{"compound": "PtTe2 on O-terminated diamond(111)", "method": "r²SCAN", "areal energy density of the interface [J m⁻²]": -0.61}
{"compound": "RbCuPu2Se4", "space_group": "#63", "method": "r²SCAN+rVV10 shifted to the HSE06 gap", "calculated absorption threshold measured from the band-gap energy [eV]": 0.03, "direct absorption coefficient at 589 nm [per μm]": 21, "theoretical maximum power conversion efficiency of a 0.5 μm thick solar cell from direct absorption [%]": 32.4}
{"compound": "HfMoN2", "space_group": "Pnma", "system": "(010) surface, 7.5 Å film", "method": "rev-vdW-DF2", "DOS within ~0.2 eV of E_F [states/eV per atom]": 0.404}
{"compound": "C7H10FO7PS", "space_group": "P-1", "method": "r²SCAN+rVV10", "c-axis electron effective mass [m0]": 13, "electron m* at 19° relative to the a axis [m0]": 16}
{"compound": "KZnPuBr6", "space_group": "P-31c", "method": "r²SCAN+U", "magnetic moment [μ_B/atom]": 0.6}
{"compound": "Cr3Pd", "space_group": "#223", "system": "keeping the V3Pd lattice", "method": "r²SCAN+SOC", "magnetic moment [μ_B/atom]": 1.0}
{"compound": "Sc3MnAl3Sn2", "space_group": "#189", "method": "r²SCAN", "EFG V_zz (Sn) [×10²¹ V/m²]": -9.25, "quadrupole asymmetry parameter for tin": 0.00}
{"compound": "K3Ni5O10", "space_group": "#8", "method": "r²SCAN+U", "modulus of rigidity (G) [GPa]": 36, "tensile modulus [GPa]": 97}
{"compound": "CaYPdPt", "space_group": "#38", "method": "r²SCAN", "imaginary part of the interband dielectric function at 0.5 eV": 25, "imaginary part of the interband dielectric function at 0.75 eV": 28, "imaginary part of the interband dielectric function at 1 eV": 15, "imaginary part of the interband dielectric function at 1.25 eV": 23, "imaginary part of the interband dielectric function at 1.5 eV": 24, "imaginary part of the interband dielectric function at 2 eV": 14}
{"compound": "Mg15SnAs8N24", "space_group": "P1", "method": "r²SCANh", "magnetic moment [μ_B/atom]": 0.0}
{"compound": "La2Co17", "space_group": "#166", "method": "PET-OMat-S (machine-learned potential)", "average volume per atom [A^3/atom]": 13}
{"compound": "RbPbBiBr6", "space_group": "P-31c", "method": "r²SCAN+rVV10", "VB1–VB2 splitting [eV]": 0.00}
{"compound": "HfNiGa", "space_group": "P-62m", "method": "r²SCAN", "modulus of rigidity (G) [GPa]": 92.1, "tensile modulus [GPa]": 233, "Poisson's ratio σ": 0.26, "density ρ [g cm⁻³]": 11.2, "bulk modulus of elasticity [GPa]": 163, "elastic anisotropy index Aᵁ": 0.46}
{"compound": "CuMn2V3(PO4)6", "space_group": "#1", "method": "r²SCAN+U", "C44 [GPa]": 54.4, "C55 [GPa]": 52.9, "C66 [GPa]": 56.1, "C14 [GPa]": -7.2, "C15 [GPa]": -9.8, "C16 [GPa]": -6.3}
{"compound": "La3Nb0.7Sb0.3O7", "space_group": "Cmcm", "system": "random alloy", "method": "r²SCAN", "remark": "The cell didn't keep the structure that is given, since the atoms of one kind of site moved 0.17 Å together, so its values are those of a distorted form", "ΔH_mix [meV/atom]": -0.6, "interaction parameter of mixing Ω_mix [eV per shared site]": -0.034, "density ρ [g cm⁻³]": 6.32, "deviation from Vegard's law, (V − V_Vegard)/V_Vegard [%]": 0.4}
{"compound": "rhombohedral LaCoO3", "method": "r²SCAN+U", "density of states effective mass for electrons [m0]": 2.1, "effective density of states at the conduction band edge at room temperature [cm⁻³]": 7.7e+19, "ΔE to next CB [eV]": 0.14, "energy distance to the bottom of the conduction band of opposite spin [eV]": 0.18, "valence-band hole effective mass [m0]": 2.1, "valence band DOS mass [m0]": 2.3}
{"compound": "Ba2ZnN2", "space_group": "#139", "system": "N_Zn", "method": "r²SCAN with HSE06 band edges", "remark": "further charges may be stable", "ZPL energy for hole capture by the +1 charge state [eV]": 0.67, "classical barrier ΔE_b for non-radiative hole capture in the +1 charge state [eV]": 0.00}
{"compound": "Mg7NiSi4O16", "space_group": "#2", "system": "temperature: 600 K", "method": "r²SCAN+U", "phonon frequency below which 50% of the heat is carried [cm⁻¹]": 103, "phonon frequency below which 90% of the heat is carried [cm⁻¹]": 271}
{"compound": "KHgScF6", "space_group": "#163", "method": "r²SCAN + spin-orbit coupling", "spin splitting of the valence band [meV]": 0.00, "linear-in-k valence-band spin-splitting parameter [eV Å]": 0.00, "energy separation of the spin-split conduction bands [meV]": 0.00, "linear spin-splitting coefficient of the conduction band [eV Å]": 0.00}
{"compound": "AgCrZrS4", "space_group": "Imma", "system": "at 600 K", "method": "r²SCAN", "lattice component of thermal conductivity (κ_l) [W/mK]": 1.2, "isotopically pure κ_ph [W/mK]": 1.2, "lattice thermal conductivity at a grain size of 100 nm [W/mK]": 1.0, "thermal diffusivity of the lattice [mm²/s]": 0.62, "C_V per unit volume [MJ/(m³ K)]": 1.96, "mode-heat-capacity-weighted average anharmonic linewidth as a percentage of frequency": 7.2}
{"compound": "Na2Ba2UO2S4", "space_group": "P-1", "method": "r²SCAN with HSE06 band edges", "remark": "only lower bounds", "p-type pinning energy E_pin(p) − E_VBM [eV]": 0.38, "n-type doping limit below the CBM [eV]": 0.37}
{"compound": "NbTi5C6", "space_group": "P-3m1", "system": "W substituting for Ti (site 1 of 3), 1 in 20", "method": "vdW-DF", "DOS within ~0.4 eV of E_F [states/eV per atom]": 0.261}
{"compound": "(101) Pd5ZnSe surface", "space_group": "#123", "system": "terminated by Pd over Pd and ZnSe", "method": "r²SCAN", "work function [eV]": 4.7}
{"compound": "FeSi-type RhSn", "system": "Rh(3d) photoemission peak, reference: rhodium, in space group 225", "method": "r²SCAN", "BE relative to E_F [eV]": 306.71, "core-level shift [eV]": -0.49, "initial-state BE shift [eV]": -0.82, "core-level shift due to final-state effects [eV]": 0.33}
{"compound": "YCoNiGa2", "space_group": "#119", "method": "r²SCAN", "remark": "metallic, and in good metals electrons carry most of the heat", "K/G": 2.48, "longitudinal sound velocity v_L [km/s]": 4.88, "speed of sound (transverse waves) [km/s]": 2.50, "average sound speed v_avg [km/s]": 2.80, "Debye temperature θ_D [K]": 329, "glass limit of κ_lat [W/mK]": 0.86}
{"compound": "AuTiF6", "space_group": "C2/m", "method": "r²SCAN+U+rVV10", "E_form [eV atom⁻¹]": -2.6}
{"compound": "SrGaSbO", "space_group": "#186", "method": "r²SCAN + spin-orbit coupling", "spin splitting of the valence band [meV]": 0.00, "energy separation of the spin-split conduction bands [meV]": 0.00, "linear spin-splitting coefficient of the conduction band [eV Å]": 0.07}
{"compound": "CAuClSe", "space_group": "#63", "system": "-1.5% isotropic strain within the (010) plane", "method": "r²SCAN+D3(BJ)", "direction-averaged hole mass m_h (harmonic mean) [m0]": 1.126}
{"compound": "Pb4La4Th5O20", "space_group": "#63", "method": "r²SCAN", "modulus of rigidity (G) [GPa]": 27, "tensile modulus [GPa]": 69}
{"compound": "Ba2ZnBi2", "space_group": "#72", "system": "V_Ba, at the allowed chemical potentials that minimize its formation energy", "method": "r²SCAN+rVV10 with HSE06 band edges", "formation energy E_f of the defect with charge 0 for a Fermi level at the top of the valence band [eV]": 1.67, "formation energy E_f of the defect with charge -1 for a Fermi level at the top of the valence band [eV]": 1.68, "formation energy E_f of the defect with charge -2 for a Fermi level at the top of the valence band [eV]": 1.73}
{"compound": "glassy hafnium lutetium oxide (Hf0.87Lu0.13O1.935)", "method": "r²SCAN+rVV10", "remark": "a learned potential made the glass; this method failed its lab check; its conductivities tend to be low", "600 K thermal conductivity by the Allen-Feldman (AF) method [W/mK]": 0.993}
{"compound": "TaTi", "space_group": "#51", "system": "m/n superlattice, m = 2, n = 2", "method": "EAM (force field)", "average volume per atom [A^3/atom]": 18}